When Hg4ZnTe5 in R3m is calculated with Stillinger-Weber (force field), the unit-cell volume (hexagonal axes) is 975.2 Å³ and the number of atoms in the cell is 30. We ran hybrid DFT (HSE06) on Na2P2Si in Ibam and found that its unit-cell volume (Z = 4) is 438.6 Å³. When PtRu2Ta in C2/m is calculated with DFT (PBEsol), the unit-cell volume is 116.3 Å³ and the number of formula units Z is 2. We ran SevenNet-l3i5 (machine-learned potential) on Mg3OSe2 in Immm and found that its unit-cell volume is 204.0 Å³ and its number of atoms in the cell is 12. When Na4CuMo3O12 in P-1 is calculated with r2SCAN+U, the unit-cell volume is 1132 Å³ and the number of formula units Z is 4. When Al2O4Sr in I-4 is calculated with DFT (r2SCAN), the unit-cell volume (Z = 2) is 204.3 Å³. When AgBiNi3Pd3 in Amm2 is calculated with SOGGA, the unit-cell volume (Z = 2) is 226.9 Å³. When CdMg2S4Zn in P4/mmm is calculated with DFT (r2SCAN), the unit-cell volume is 144.8 Å³ and the number of atoms in the cell is 8. When Al10As10GaInSb2 in Fmm2 is calculated with DFT (PBEsol), the unit-cell volume is 2329 Å³ and the number of atoms in the cell is 96. We ran PBE+U on Ca3CrO6Y in R-3c and found that its unit-cell volume (hexagonal axes, Z = 6) is 855.4 Å³ and its volume per atom is 12.96 Å³. When delafossite AlCuO2 in R-3m is calculated with r2SCAN+rVV10, the unit-cell volume (hexagonal axes, Z = 3) is 117.8 Å³. When TaTi2Fe3As3 in Amm2 is calculated with DFT (PBEsol), the unit-cell volume (Z = 2) is 238.2 Å³.